First-principles data

Calculations on CuNiPtHf (F-43m, #216) with HSE06 yield a volume of the unit cell of 236.7 Å³ and a number of formula units Z of 4.

Calculations on oxovanadium(V) phosphate (VPO₅) (C2/c, #15) with PBEsol (remark: doubtful: two programs disagree under PBEsol) yield a conventional cell volume of 318.4 Å³, a number of formula units Z of 4 and a volume per atom of 11.37 Å³.

With r2SCAN, we obtain for NiMn₂ (Immm, #71) a unit cell volume of 78.42 Å³ and a number of formula units Z of 2.

Calculations on magnesium monoxide (MgO) (Pm-3m, #221) with SevenNet-0 (machine-learned potential) yield a unit cell volume (Z = 1) of 18.77 Å³.

With N12, we obtain for InCuNiPd (Pmmm, #47) a volume of the unit cell (4 atoms) of 56.41 Å³ and a volume per atom of 14.10 Å³.

Calculations on Pb₂Sb₂Te₃S₂ (Cm, #8) with r2SCAN yield a cell volume of 610.0 Å³, a number of atoms in the cell of 18 and a volume per atom of 33.89 Å³.

With MACE-MPA-0 (machine-learned potential), we obtain for Co₃Ir₃MoTa (Pm, #6) a unit cell volume of 107.8 Å³, a number of formula units Z of 1 and a volume per atom of 13.47 Å³.

Calculations on MoAl (Cmcm) with HSE06 yield a volume of the unit cell of 119.6 Å³ and a number of formula units Z of 4.

Calculations on LiBe3AlS5 (Pna21) with r2SCAN yield a conventional cell volume of 654.4 Å³, a number of atoms in the cell of 40 and a volume per atom of 16.36 Å³.

Calculations on In₂CS (R3m, #160) with PBE yield a cell volume V (hexagonal axes, Z = 3) of 258.7 Å³.

With r2SCAN, we obtain for HfY₂O₅ (C2/c, #15) a unit cell volume (32 atoms) of 451.5 Å³.

Calculations on NiAl (R-3m, #166) with EAM (force field) (remark: doubtful: it relaxed to a cell whose proportions differ from the given one's by over 8%) yield a volume of the unit cell (hexagonal axes, 6 atoms) of 82.87 Å³ and a volume per atom of 13.81 Å³.

With r2SCAN, we obtain for Ir₂SrO₅ (P4₂/mnm, #136) a unit-cell volume of 394.6 Å³ and a number of formula units Z of 4.

With r2SCAN, we obtain for Ca₂SrGeS₄ (P3m1, #156) a conventional cell volume of 582.7 Å³, a number of formula units Z of 3 and a volume per atom of 24.28 Å³.

With r²SCAN+rVV10, we obtain for Cd₄SeS₃ (P-43m, #215) a cell volume V of 206.7 Å³ and a number of formula units Z of 1.

Calculations on Zn₃Mg₅Ba₂ (Ibam, #72) with r2SCAN yield a unit cell volume of 1104 Å³ and a number of formula units Z of 4.